DFT results

Compound; Space group; Case; Method; Remark; Result
tetragonal copper indium aluminum telluride (Cu2InAlTe4); #82; (101) surface plane, Cu termination above Te, from the bulk band edges; HSE06; -; surface electron affinity χ 3.8 eV
orthorhombic intermetallic Sr4AuZn3; #25; -2% equibiaxial strain in (001); PBEsol; -; V/N 29 Å^3/atom
cubic intermetallic MgZrRhIn; #216; (110) surface plane, 4.6 Å thin film; PBEsol; -; E_surf 1.4 J/m²
Cs4NiP2S8; P-1; -; r²SCAN+rVV10; -; "average partial charge on cesium by Bader partitioning 0.82 e; average partial charge on nickel by Bader partitioning 0.55 e; average partial charge on phosphorus by Bader partitioning 1.63 e; average partial charge on sulfur by Bader partitioning -0.89 e"
orthorhombic calcium cobalt germanide (CaCoGe3); #65; -; r2SCAN; -; "Co 3d orbital occupancy per atom 8.0; normalized first moment of the occupied Co 3d projected density of states about EF -1.78 eV; Ge 4s orbital occupancy per atom 1.5; normalized first moment of the occupied Ge 4s projected density of states about EF -8.69 eV; Ge 4p orbital occupancy per atom 3.0; normalized first moment of the occupied Ge 4p projected density of states about EF -3.18 eV"
rhombohedral NaH3F4; #167; -; r2SCAN; -; "nearest-neighbour H–F distance 1.00 Å; nearest-neighbour Na–F distance 2.32 Å"
monoclinic ZrO2; -; Ga dopant on a Zr site adjacent to a Si dopant on a Zr site; PBE0; "the host may rearrange around Ga_Zr–Si_Zr(+1); the host may rearrange around Ga_Zr–Si_Zr(+2); a level of Ga_Zr–Si_Zr may be missing"; (+/2+) double donor level above the valence band 0.68 eV
tetragonal YAgOTe; #129; -; r2SCAN; -; "mean vibrational wavenumber of the Ag sublattice 85 cm^-1; mean vibrational wavenumber of the Y sublattice 163 cm^-1; mean vibrational wavenumber of the O sublattice 394 cm^-1; mean vibrational wavenumber of the Te sublattice 98 cm^-1"